Computed values

crystal  symmetry  method  magnetic moment [μB per formula unit]
Zr3Nb2Si3  P63/mcm  PBE  0.00
UNI  #129  rVV10  2.00